DFT results

BPt6Zr2 (space group Fm-3m, #225) | PBEsol | unit-cell volume: 552.3 Å³ | number of formula units Z: 4
LaN2Ti (space group R-3m, #166) | r2SCAN-L | unit-cell volume (hexagonal axes): 156.2 Å³ | number of formula units Z: 3
AuCd-type MoPt | r2SCAN | unit-cell volume (4 atoms): 60.48 Å³
Cs2PdH2 (space group I4/mmm) | HSE06 | unit-cell volume: 277.9 Å³ | number of formula units Z: 2
N12Re3Ta3Ti2 (space group P-62m, #189) | r2SCAN | unit-cell volume (20 atoms): 226.2 Å³
O3PdSr2 (space group Immm, #71) | PBEsol | unit-cell volume (12 atoms): 178.2 Å³
MgF2 (space group Pbcn) | r2SCAN | unit-cell volume: 128.4 Å³ | number of formula units Z: 4
antifluorite Mg2Sn | PBEsol | unit-cell volume (Z = 4): 306.3 Å³
Ba2GaMg6Si2 (space group Cm, #8) | r2SCAN | unit-cell volume (Z = 4): 1160 Å³
S2Tm (space group P4/nmm, #129) | r2SCAN+rVV10 | unit-cell volume: 112.0 Å³ | number of atoms in the cell: 6
CuSnZr6 (space group Pm-3, #200) | PET-OMat-S (machine-learned potential) | unit-cell volume: 170.3 Å³ | number of atoms in the cell: 8
Ca3PBr3 (space group Pm-3m) | vdW-DF2 | unit-cell volume (7 atoms): 213.7 Å³
KSn3As3 (space group Pnma) | r2SCAN+rVV10 | unit-cell volume: 811.2 Å³ | number of atoms in the cell: 28
Ga2Ge2La (space group P-3m1, #164) | BEEF-vdW | unit-cell volume (Z = 1): 118.5 Å³
CaSi2 (space group Fm-3m, #225) | PET-MAD-S 1.6 (machine-learned potential) | unit-cell volume (Z = 4): 286.6 Å³
Li2NbSe2 (space group P-4m2, #115) | MACE-MPA-0 (machine-learned potential) (remark: doubtful: it relaxed to a cell whose proportions differ from the given one's by over 8%) | unit-cell volume (5 atoms): 103.0 Å³ | volume per atom: 20.59 Å³